According to DFT (r2SCAN), neutral Va_{N} in Ti₃ON (R3c) has a change in net magnetic moment per vacancy of 0.00 μ_B. According to r2SCAN+rVV10, neutral Va_{Ga} in CuPt-ordered Ga₀.₅Al₀.₅As (R3m) has a change in net magnetic moment per vacancy of 1.18 μ_B.